First-principles data

- Ba6RhAu2In (R3): r2SCAN distance to the convex hull 75 meV per atom, cohesive energy (E_coh) 3.14 eV atom⁻¹, mass density 5.59 g cm⁻³, ΔHf (incl. SOC) -0.445 eV atom⁻¹
- BaScPt (P4/nmm): r2SCAN+rVV10 Sc quadrupolar coupling constant CQ (absolute value) 8.37 MHz, max. NQR freq. (Sc) 1.79 MHz
- ZrTaMnRu (P4mm): r2SCAN Fermi-level density of states g(EF) in the presence of SOC 0.22 per eV per atom, atomisation energy per atom including spin-orbit effects 5.94 eV atom⁻¹
- gallium(III) nitride (P63mc), temperature: 300, grain: 20: Boltzmann equation in PET-MAD, on a structure that the potential relaxed and DFT didn't direction-averaged lattice thermal conductivity at room temperature from the phonon BTE with a machine-learning interatomic potential 213.70 W/mK, lattice thermal conductivity along the most conductive direction at room temperature from the Boltzmann transport equation with a machine-learned potential 213.88 W/mK, lowest principal lattice thermal conductivity (LTC) at room temperature from a phonon BTE calculation with a machine learning potential (MLP) 213.34 W/mK, κL,max/κL,min at room temperature (MLIP, BTE) 1.00, mean phonon thermal conductivity κph at room temperature for isotopically pure material (Boltzmann transport, machine-learned force field) 289.92 W/mK, mean ratio of phonon linewidth to phonon frequency at room temperature from the Boltzmann equation with MLIP force constants 0.17 %; vs measured: GaN (wurtzite, P63mc): thermal conductivity = 2.2 W/(cm K) (300 K)
- Fe2NiPt3 (Cmmm): r2SCAN electric field gradient (EFG) Vzz at iron nuclei 0.63 ×10²¹ V/m², electric field gradient (EFG) Vzz at nickel nuclei -0.94 ×10²¹ V/m², ηQ(Ni) 0.71, Ni quadrupolar coupling constant CQ (absolute value) 3.67 MHz, max. NQR freq. (Ni) 1.98 MHz
- CaPbSe2 (P4/mmm): r2SCAN+rVV10 magnetic moment 0.00 μB per atom
- BaAgSi (Immm): r2SCAN unit cell dimension a 4.537 Å, b-axis lattice constant 7.681 Å, cell parameter along the c axis 9.673 Å, mass density 5.384 g cm⁻³, average nearest-neighbor distance 2.783 Å, shortest interatomic distance 2.324 Å
- Y2Ag4Zn3 (Fmmm): r2SCAN electric field gradient (EFG) Vzz at yttrium nuclei 1.92 ×10²¹ V/m², ηQ(Y) 0.40, electric field gradient (EFG) Vzz at silver nuclei 3.60 ×10²¹ V/m², ηQ(Ag) 0.96
- Ba3YMnS6(11-20) surface (R-3c), terminated by 2 Ba over 2 S: r2SCAN+rVV10 Δz of surface Ba (positive away from the slab center) -0.28 Å
- Pd3Te (Fm-3m): r2SCAN real dielectric function ε1(633 nm) -0.08, Im(ε) at 633 nm 19
- PtSn3S8 (R-3m): r2SCAN+rVV10 electron DOS mass mde 0.99 m_e, effective density of states for electrons at room temperature 2.5e+19 cm^-3, energy offset of the second conduction band from the first 1.19 eV, hole eff. mass 1.2 m_e, DOS effective mass m*_DOS (holes) 1.3 m_e, Nv at room temperature 3.9e+19 cm^-3
- Sr2CuN2 (I4/mmm): r2SCAN minimum Cu–N interatomic distance 1.79 Å, minimum Sr–N interatomic distance 2.60 Å